Simulation summary

Cr(SO4)F (P-1) / r2SCAN+U / Pugh's ductility index (B/G) 1.58 / longitudinal sound velocity 5.76 km/s / sound velocity v_T (shear mode) 3.38 km/s / Debye sound velocity v_D 3.74 km/s / Debye temperature T_D 491 K / κ_L,min 1.4 W/m-K
Pd3Al2 (P63/mmc) / r²SCAN / ΔE_f -0.71 eV/atom
LaGaAl (C2/m) / r²SCAN / electric field gradient V_zz at La 9.85 ×10²¹ V/m² / electric field gradient asymmetry η at the lanthanum nucleus 0.31 / La NQCC (absolute value) 49.1 MHz / max. NQR freq. (La) 10.4 MHz / electric field gradient V_zz at Ga 4.36 ×10²¹ V/m² / electric field gradient asymmetry η at the gallium nucleus 0.27
K₂Se (111)/GaGeTe (0001) stack / r2SCAN+rVV10 with HSE06 band edges / valence band discontinuity ΔE_v (positive if higher in K₂Se) 0.19 eV / conduction band discontinuity ΔE_c (positive if higher in K₂Se) 2.34 eV
Np₄KO₁₂ (Im3̄m) / r²SCAN / total spin magnetization with SOC 0.36 μB per formula unit
PaGaBaO₅ (C2/c) / r²SCAN / distance to the convex hull 36 meV per atom / cohesive energy 6.35 eV/atom / mass density 6.46 g/cm3 / SOC-corrected formation energy -3.186 eV/atom
ErCsP₂O₇ (P2₁/c), at a temperature of 300 K / r²SCAN / a-axis κ_ph within one 100 nm crystallite 0.76 W/m-K / phonon thermal conductivity in the b direction inside one 100 nm grain 0.68 W/m-K
Ir₃Ru₂Ti₃Si₂O₂₀ (Cmm2) / r2SCAN+U / bulk elastic modulus 273 GPa